{"compound": "Ca2(HF)2(AsF6)(HF2)2F", "space_group": "P4_322", "method": "r2SCAN, harmonic", "vibrational entropy S_vib at 298 K (r2SCAN) [J/(mol K)]": 408, "softest cell-doubling zone-boundary phonon in r2SCAN (imaginary frequencies given as negative) [cm^-1]": 23, "highest q = 0 phonon frequency from the analytic part of the r2SCAN dynamical matrix [cm^-1]": 3036, "average phonon frequency (r2SCAN) [cm^-1]": 519, "r2SCAN zero-point vibrational energy [meV per atom]": 96.5, "r2SCAN imaginary soft-mode frequency (most negative value, 0 if none) [cm^-1]": 0}
{"compound": "geikielite (magnesium metatitanate) (MgTiO3)", "system": "at a pressure of 7.5 GPa", "method": "DFT-PBEsol", "min. optical phonon freq. at Γ (imag. as negative) [cm^-1]": 233.5, "linear CTE α_avg (300 K) [10⁻⁶/K]": 6.141, "macroscopic Grüneisen parameter at room temperature": 1.246, "constant-pressure heat capacity at room temperature [J/(mol K)]": 89.85, "entropy S at T = 298.15 K [J/(mol K)]": 70.35, "experiment": "MgTiO3 (R-3) at ambient pressure: linear thermal expansion coefficient = 9.2 10⁻⁶/K (313 to 673 K, commercial dielectric ceramic grade), heat capacity = 91.88 J/(mol K) (298 K); MgTiO3 (geikelite, R-3) at ambient pressure: standard entropy = 74.6 J/(mol K) (298.15 K)"}